First-principles data

- Na3CrH6 (R-3): r2SCAN modulus of the hydrogen nuclear quadrupole coupling e²Qq/h 0.056 MHz, maximum hydrogen nuclear quadrupole resonance (NQR) frequency 0.043 MHz
- Rb2CoS2 (Ibam): r2SCAN+rVV10 modulus of the cobalt nuclear quadrupole coupling e²Qq/h 19.7 MHz, maximum cobalt nuclear quadrupole resonance (NQR) frequency 4.07 MHz, zz component of the S electric-field-gradient tensor in its principal axis system -4.07 ×10²¹ V/m², quadrupole asymmetry parameter for sulfur 0.01, modulus of the sulfur nuclear quadrupole coupling e²Qq/h 6.83 MHz, maximum sulfur nuclear quadrupole resonance (NQR) frequency 3.42 MHz